compound; space group; system; observed; theory; remark; result
vysotskite (PdS); -; As-for-S substitution (As_S); -; DD-RSH-CAM; -; "charge-state transition level (+/0) referenced to the VBM 0.42 eV; charge-state transition level (+/0) under the CBM 0.35 eV; charge-state transition level (0/−) referenced to the VBM 0.58 eV; charge-state transition level (0/−) under the CBM 0.18 eV"
geikielite (MgTiO3); R-3; Ti-on-Mg antisite (Ti_Mg); -; HSE06; -; "charge-state transition level (2+/+) referenced to the VBM 3.75 eV; charge-state transition level (2+/+) under the CBM 1.56 eV; charge-state transition level (+/0) referenced to the VBM 4.71 eV; charge-state transition level (+/0) under the CBM 0.60 eV"
Sr2Bi2O2Te3; C2/m; -; -; r2SCAN+rVV10; -; "energy above the hull (EAH) 0.0 meV per atom; cohesive energy 4.02 eV atom⁻¹; density 6.67 g/cm³; ΔE_f with SOC -1.487 eV atom⁻¹"
Bi2PuO4Cl; P4/mmm; -; -; r2SCAN; -; site-projected magnetic moment of Pu 4.32 μB
IrRh2Pt; P4/mmm; (110) surface, thickness t = 7.6 Å; -; PBEsol; -; surface formation energy 2.87 J/m²
CsMo3Br3Cl4; P-31c; -; -; r2SCAN+U+rVV10; -; "principal component of the electric field gradient at the molybdenum site -12.0 ×10²¹ V/m²; EFG asymmetry (Mo) 0.13; abs(C_Q) for Mo 6.38 MHz; max. NQR freq. (Mo) 1.91 MHz; principal component of the electric field gradient at the bromine site 21.0 ×10²¹ V/m²; EFG asymmetry (Br) 0.21"
Co2TiGa; Fm-3m; -; a = 5.848 Å (298 K); HSEsol; -; lattice parameter a 5.809 Å
MnNiPdAu; I-4m2; -; -; r2SCAN; -; "closest Mn–Au contact distance 2.71 Å; closest Mn–Pd contact distance 2.71 Å; closest Ni–Pd contact distance 2.71 Å"
LaAuZn2Ga; Imm2; -; -; r2SCAN; -; "5d-projected local density of states at the Fermi level per eV per lanthanum atom 1.26; 4f-projected local density of states at the Fermi level per eV per lanthanum atom 0.095; 5d-projected local density of states at the Fermi level per eV per gold atom 0.10; 3d-projected local density of states at the Fermi level per eV per zinc atom 0.014; 4s-projected local density of states at the Fermi level per eV per gallium atom 0.051; 4p-projected local density of states at the Fermi level per eV per gallium atom 0.57"
Sc3GaC; Pm-3m; -; -; r2SCAN; -; "vibrational contribution to the free energy at 50 K 48 meV per atom; vibrational contribution to the free energy at 100 K 46 meV per atom; vibrational contribution to the free energy at 200 K 32 meV per atom; vibrational contribution to the free energy at 298 K 10 meV per atom; vibrational contribution to the free energy at 600 K -99 meV per atom; vibrational contribution to the free energy at 1000 K -300 meV per atom"
Ti6PdAs2; P-62m; -; -; r2SCAN; -; DOS within ~0.2 eV of E_F 0.760 states/eV per atom
Sr6YRh(BO3)6; R-3; -; -; HSE06; -; average volume per atom 12.4 Å³ per atom
GdCu2O4; I41/a; -; -; r2SCAN; -; magnetic moment 1.14 μ_B/atom
Bi2GeTe4; R-3m; -; -; r2SCAN+rVV10; -; "√⟨u²⟩ per Cartesian component for Bi at 0 K 0.039 Å; √⟨u²⟩ per Cartesian component for Ge at 0 K 0.056 Å; √⟨u²⟩ per Cartesian component for Te at 0 K 0.040 Å"
Y4Al4O11; Pm; negative charge carriers (e⁻); -; r2SCAN + spin-orbit coupling; -; "Seebeck coefficient at 600 K and a carrier concentration of 1e+18 cm⁻³ -695 μV/K; Seebeck coefficient at 600 K and a carrier concentration of 1e+19 cm⁻³ -497 μV/K; Seebeck coefficient at 600 K and a carrier concentration of 1e+20 cm⁻³ -301 μV/K; Seebeck coefficient at 600 K and a carrier concentration of 1e+21 cm⁻³ -120 μV/K"
melt-quenched amorphous BC:H (28 at.% B, 65 at.% C and 7 at.% H, density 3.063 g/cm³); -; -; -; r2SCAN+rVV10; "a learned potential made the glass; the glass is under strong stress"; "Cahill-Pohl minimum thermal conductivity at 300 K 1.9 W m⁻¹ K⁻¹; Cahill-Pohl lower limit to the thermal conductivity at high T 5.8 W m⁻¹ K⁻¹; longitudinal acoustic velocity 15.3 km s⁻¹; transverse sound velocity v_t 9.24 km s⁻¹"